VPt9Sn2 (#123) was studied in r²SCAN, where its distance to the convex hull equals 4 meV per atom, its E_coh equals 5.63 eV atom⁻¹, its DOS at E_F equals 0.43 per eV per atom, its γ_bare equals 12.2 mJ/(mol K²), its density equals 17.89 g cm⁻³ and its DFT+SOC formation energy equals -0.401 eV atom⁻¹. Within r²SCAN, TiTaW2 (#216) is found to have a wavenumber of the lowest-lying optical phonon at the Brillouin zone centre (negative if imaginary) of 141.9 cm⁻¹, an orientation-averaged linear thermal expansion coefficient α_L(300 K) of 5.935 ppm/°C, an overall Grueneisen parameter (T = 300 K) of 1.675, a C_P(T = 300 K) of 98.32 J/(mol K) and an absolute entropy at 298.15 K of 138.32 J/(mol K). Y3Ir2PtIn2Sn (#38) was studied in r²SCAN, where its distance to the convex hull equals 20 meV per atom, its E_coh equals 5.41 eV atom⁻¹, its DOS at E_F equals 0.72 per eV per atom, its γ_bare equals 15.30 mJ/(mol K²), its density equals 10.34 g cm⁻³ and its DFT+SOC formation energy equals -0.916 eV atom⁻¹. La6Pd2Ga (#71) was studied in r²SCAN, where its distance to the convex hull equals 44 meV per atom, its E_coh equals 4.36 eV atom⁻¹, its DOS at E_F equals 0.92 per eV per atom, its γ_bare equals 19.53 mJ/(mol K²) and its density equals 6.78 g cm⁻³.